{"compound": "FeI2F2", "space_group": "Cmmm", "method": "r2SCAN+U+rVV10", "energy above hull [meV/atom]": 315, "states at Fermi level [per eV per atom]": 0.11, "unenhanced Sommerfeld coefficient [mJ/(mol K²)]": 1.30, "density [g/cm³]": 5.22, "formation energy with spin-orbit coupling [eV/atom]": -1.207}
{"compound": "rhombohedral YFe2O4", "space_group": "R-3m", "method": "r²SCAN", "energy above hull [meV/atom]": 65, "cohesive energy [eV/atom]": 5.91, "states at Fermi level [per eV per atom]": 0.16, "unenhanced Sommerfeld coefficient [mJ/(mol K²)]": 2.59, "density [g/cm³]": 5.08}
{"compound": "monoclinic BiNpF", "space_group": "C2/m", "method": "r²SCAN", "energy above hull [meV/atom]": 169, "cohesive energy [eV/atom]": 4.54, "states at Fermi level [per eV per atom]": 0.03, "unenhanced Sommerfeld coefficient [mJ/(mol K²)]": 0.24, "density [g/cm³]": 10.21, "formation energy with spin-orbit coupling [eV/atom]": -1.942}
{"compound": "tetragonal Ca2ScPt4Si3", "space_group": "P-4m2", "method": "r²SCAN", "energy above hull [meV/atom]": 71, "cohesive energy [eV/atom]": 5.57, "states at Fermi level [per eV per atom]": 0.43, "unenhanced Sommerfeld coefficient [mJ/(mol K²)]": 10.2, "density [g/cm³]": 8.96, "formation energy with spin-orbit coupling [eV/atom]": -1.057}
{"compound": "hexagonal Mg6AgSn", "space_group": "P-6m2", "method": "r²SCAN", "energy above hull [meV/atom]": 70, "cohesive energy [eV/atom]": 2.15, "states at Fermi level [per eV per atom]": 0.30, "unenhanced Sommerfeld coefficient [mJ/(mol K²)]": 5.76, "density [g/cm³]": 3.67, "formation energy with spin-orbit coupling [eV/atom]": -0.098}
{"compound": "Cs3CaNp2O9", "space_group": "P-3m1", "method": "r²SCAN", "energy above hull [meV/atom]": 92, "cohesive energy [eV/atom]": 5.24, "states at Fermi level [per eV per atom]": 0.74, "unenhanced Sommerfeld coefficient [mJ/(mol K²)]": 26.4, "density [g/cm³]": 6.87, "formation energy with spin-orbit coupling [eV/atom]": -2.723}
{"compound": "rhombohedral Ti4Co3Rh", "space_group": "R-3m", "method": "r²SCAN", "energy above hull [meV/atom]": 3, "cohesive energy [eV/atom]": 5.30, "states at Fermi level [per eV per atom]": 0.69, "unenhanced Sommerfeld coefficient [mJ/(mol K²)]": 12.96, "density [g/cm³]": 7.11}
{"compound": "ScZrInGa", "space_group": "P4mm", "method": "r²SCAN", "energy above hull [meV/atom]": 93, "cohesive energy [eV/atom]": 4.29, "states at Fermi level [per eV per atom]": 0.70, "unenhanced Sommerfeld coefficient [mJ/(mol K²)]": 6.56, "density [g/cm³]": 6.56}
{"compound": "monoclinic Rh4Ge3Si", "space_group": "Pm", "method": "r²SCAN", "energy above hull [meV/atom]": 10, "cohesive energy [eV/atom]": 5.38, "states at Fermi level [per eV per atom]": 0.46, "unenhanced Sommerfeld coefficient [mJ/(mol K²)]": 8.72, "density [g/cm³]": 9.27}
{"compound": "AuIn", "space_group": "Cmcm", "method": "r²SCAN", "energy above hull [meV/atom]": 8, "cohesive energy [eV/atom]": 3.18, "states at Fermi level [per eV per atom]": 0.28, "unenhanced Sommerfeld coefficient [mJ/(mol K²)]": 1.32, "density [g/cm³]": 12.31, "formation energy with spin-orbit coupling [eV/atom]": -0.276, "experiment": "AuIn (phase not stated): formation enthalpy -10.8 kcal/mol (298.15 K)"}
{"compound": "monoclinic La3UZr2N6", "space_group": "C2/m", "method": "r²SCAN", "energy above hull [meV/atom]": 0.0, "cohesive energy [eV/atom]": 6.51, "states at Fermi level [per eV per atom]": 0.31, "unenhanced Sommerfeld coefficient [mJ/(mol K²)]": 8.9, "density [g/cm³]": 8.46, "formation energy with spin-orbit coupling [eV/atom]": -1.743}
{"compound": "Sr2Ca6Ni", "space_group": "Fm-3m", "method": "r²SCAN", "energy above hull [meV/atom]": 18, "cohesive energy [eV/atom]": 2.32, "states at Fermi level [per eV per atom]": 0.59, "unenhanced Sommerfeld coefficient [mJ/(mol K²)]": 12.51, "density [g/cm³]": 2.13}